Simulation summary

1. Mg2Fe2Re2O9 (P-3c1): r²SCAN ρ 7.21 g cm⁻³, decomposition energy (negative if stable) 65 meV per atom, cohesive energy per atom 5.52 eV per atom
2. rock-salt CdTe (Fm-3m): r2SCAN+rVV10 real part of the dielectric constant at a wavelength of 633 nm 18, imaginary dielectric function ε_2(633 nm) 2.7
3. CaRbAs (P4/nmm), T = 300 K: r2SCAN+rVV10 median v_g of heat-carrying phonons along the κ_max direction 1.4 km/s, τ_median of heat carriers along the axis of largest κ 3.3 ps
4. TaRuBiO7 (Imma): r2SCAN+rVV10 enthalpy of formation -1.70 eV per atom
5. Cu2ZnSiTe2Se2 (Fmm2): HSE06+SOC intrinsic a-axis conductivity normalised by the relaxation time τ at 600 K 0.0013 ×10¹⁸ per Ω m s, intrinsic a-axis conductivity normalised by the relaxation time τ at 900 K 0.045 ×10¹⁸ per Ω m s, intrinsic electrical conductivity in the b direction divided by the relaxation time at 600 K 0.00044 ×10¹⁸ per Ω m s, intrinsic electrical conductivity in the b direction divided by the relaxation time at 900 K 0.015 ×10¹⁸ per Ω m s, conductivity-to-relaxation-time ratio (undoped, c direction, 600 K) 0.00057 ×10¹⁸ per Ω m s, conductivity-to-relaxation-time ratio (undoped, c direction, 900 K) 0.019 ×10¹⁸ per Ω m s
6. LaLi3Sb2 (P-3m1): r2SCAN shifted to the HSE06 gap theoretical offset of the absorption onset above the band gap 0.71 eV, direct-transition absorption onset at α = 10 × 10⁴ cm⁻¹ 1.39 eV, direct-transition absorption coefficient α(589 nm) 35 per μm, theoretical maximum power conversion efficiency of a 0.5 μm thick solar cell from direct absorption 6.8 %
7. Au4Mo (C2/m), at the lattice parameters of CrAu4: PBEsol+DMFT largest persistent d-electron local moment in the paramagnet 1.486 μ_B, largest instantaneous d-shell moment m_inst 2.333 μ_B, mass enhancement m*/m 2.094
8. Pd7Te (Fm-3m): PET-MAD-S 1.6 (machine-learned potential) compression modulus 158 GPa
9. I4/m Ti5Se4 (110)/P6/mmm TaB2 (10-12) interface: r2SCAN+rVV10 ideal work of separation (W_sep) 1.87 J m-2, closest atomic contact across the interface 2.34 Å, contact potential difference Φ(Ti5Se4) − Φ(TaB2) -0.521 eV
10. NiSbAs (Pmn2_1): r²SCAN mean Ni Bader volume 12.8 Å3, mean Sb Bader volume 22.8 Å3, mean As Bader volume 20.3 Å3
11. V3W2 (I4/mmm): HSE06 theoretical band gap E_g 0.00 eV
12. Zn6Cu2Mg (Immm): r²SCAN enthalpy of formation -0.03 eV per atom